{"formula": "orthorhombic BaMg2Sb2", "sg": "#70", "xc": "PBEsol", "wavenumber of the lowest-lying optical phonon at the Brillouin zone centre (negative if imaginary) [1/cm]": 43.91, "mean linear expansion coefficient α at room temperature [ppm/°C]": 14.08, "mean Gruneisen parameter ⟨γ⟩ (300 K)": 1.280, "heat capacity C_p at room temperature [J/(mol K)]": 120.85, "entropy at 298.15 K [J/(mol K)]": 206.80}
{"formula": "orthorhombic Ti2SnGeO8", "sg": "#65", "xc": "r²SCAN", "wavenumber of the lowest-lying optical phonon at the Brillouin zone centre (negative if imaginary) [1/cm]": 100.6, "mean linear expansion coefficient α at room temperature [ppm/°C]": 5.307, "mean Gruneisen parameter ⟨γ⟩ (300 K)": 1.260, "heat capacity C_p at room temperature [J/(mol K)]": 217.8, "entropy at 298.15 K [J/(mol K)]": 183.0}
{"formula": "trigonal Ca2CdO3", "sg": "#164", "xc": "PBEsol", "wavenumber of the lowest-lying optical phonon at the Brillouin zone centre (negative if imaginary) [1/cm]": 108.7, "mean linear expansion coefficient α at room temperature [ppm/°C]": 11.98, "CTE perpendicular to c at room temperature [ppm/°C]": 11.11, "linear thermal expansion coefficient parallel to the c axis at room temperature [ppm/°C]": 13.73, "mean Gruneisen parameter ⟨γ⟩ (300 K)": 1.677, "heat capacity C_p at room temperature [J/(mol K)]": 130.80}
{"formula": "CSi5", "sg": "P2/m", "xc": "PBEsol", "wavenumber of the lowest-lying optical phonon at the Brillouin zone centre (negative if imaginary) [1/cm]": 105.4, "mean linear expansion coefficient α at room temperature [ppm/°C]": 0.529, "mean Gruneisen parameter ⟨γ⟩ (300 K)": 0.087, "heat capacity C_p at room temperature [J/(mol K)]": 112.80, "entropy at 298.15 K [J/(mol K)]": 108.18}